Calculated properties

Crystal & Functional & Remark & Result \\
\hline
a-Al$_2$O$_3$/NbTa interface & DFT-r2SCAN & a learned potential made the glass & Φ$_m$,vac (separated metal slab) 3.794 eV; ideal work of separation with unrelaxed surfaces 3.005 J/m2 \\
largely disordered BaRu on amorphous Al2O3 with 2 O/nm² between them & DFT-r2SCAN & a learned potential made the glass & Φ$_m$,vac (separated metal slab) 2.482 eV; ideal work of separation with unrelaxed surfaces 2.396 J/m2 \\
largely disordered Ni3Cd on amorphous Al2O3 with 2 O/nm² between them & DFT-r2SCAN & a learned potential made the glass & Φ$_m$,vac (separated metal slab) 4.773 eV; ideal work of separation with unrelaxed surfaces 2.141 J/m2 \\
a-ZrO$_2$/crystalline Nb$_3$TaC$_4$ interface & DFT-r2SCAN & a learned potential made the glass & Φ$_m$,vac (separated metal slab) 3.585 eV; ideal work of separation with unrelaxed surfaces 1.993 J/m2 \\
a-ZrO$_2$/MoSc interface & DFT-r2SCAN & a learned potential made the glass & Φ$_m$,vac (separated metal slab) 3.21 eV; ideal work of separation with unrelaxed surfaces 4.43 J/m2 \\
a-Al$_2$O$_3$/crystalline Nb$_3$Mo interface, with 7 O/nm² at the interface & DFT-r2SCAN & a learned potential made the glass & Φ$_m$,vac (separated metal slab) 4.325 eV; ideal work of separation with unrelaxed surfaces 2.403 J/m2 \\
a-HfO$_2$/crystalline Mo$_3$HfC$_4$ interface, with 2 O/nm² at the interface & DFT-r2SCAN & a learned potential made the glass & Φ$_m$,vac (separated metal slab) 4.938 eV; ideal work of separation with unrelaxed surfaces 3.165 J/m2 \\
a-HfO$_2$/Mo$_3$Pt interface & DFT-r2SCAN & a learned potential made the glass & Φ$_m$,vac (separated metal slab) 4.10 eV; ideal work of separation with unrelaxed surfaces 2.72 J/m2 \\
a-ZrO$_2$/Pt$_3$Nb interface & DFT-r2SCAN & a learned potential made the glass & Φ$_m$,vac (separated metal slab) 4.68 eV; ideal work of separation with unrelaxed surfaces 2.22 J/m2 \\
a-HfO$_2$/crystalline PtTa interface & DFT-r2SCAN & a learned potential made the glass & Φ$_m$,vac (separated metal slab) 4.635 eV; ideal work of separation with unrelaxed surfaces 3.607 J/m2 \\
a-Al$_2$O$_3$/crystalline gold interface, with 2 O/nm² at the interface & DFT-r2SCAN & a learned potential made the glass & Φ$_m$,vac (separated metal slab) 5.966 eV; ideal work of separation with unrelaxed surfaces 1.337 J/m2 \\
a-ZrO$_2$/crystalline HfTiN$_2$ interface, with 4.5 O/nm² at the interface & DFT-r2SCAN & a learned potential made the glass & Φ$_m$,vac (separated metal slab) 6.089 eV \\
a-ZrO$_2$/crystalline Mo$_3$AlN$_4$ interface, with 4.5 O/nm² at the interface & DFT-r2SCAN & a learned potential made the glass & Φ$_m$,vac (separated metal slab) 5.894 eV \\
a-HfO$_2$/InNi interface & DFT-r2SCAN & a learned potential made the glass & Φ$_m$,vac (separated metal slab) 4.127 eV; ideal work of separation with unrelaxed surfaces 0.588 J/m2 \\
a-HfSiO$_4$/CrNb interface & DFT-r2SCAN & a learned potential made the glass & Φ$_m$,vac (separated metal slab) 3.737 eV; ideal work of separation with unrelaxed surfaces 2.112 J/m2 \\
Zn3W on amorphous ZrO2 & DFT-r2SCAN & a learned potential made the glass & Φ$_m$,vac (separated metal slab) 4.116 eV; ideal work of separation with unrelaxed surfaces 1.017 J/m2 \\
a-HfO$_2$/crystalline AlOs interface, with 7 O/nm² at the interface & DFT-r2SCAN & a learned potential made the glass & Φ$_m$,vac (separated metal slab) 4.976 eV; ideal work of separation with unrelaxed surfaces 3.093 J/m2 \\
YSi3 on amorphous HfO2 & DFT-r2SCAN & a learned potential made the glass & Φ$_m$,vac (separated metal slab) 3.21 eV; ideal work of separation with unrelaxed surfaces 2.07 J/m2 \\
a-Al$_2$O$_3$/Ru$_3$W interface & DFT-r2SCAN & a learned potential made the glass & Φ$_m$,vac (separated metal slab) 4.422 eV; ideal work of separation with unrelaxed surfaces 1.772 J/m2 \\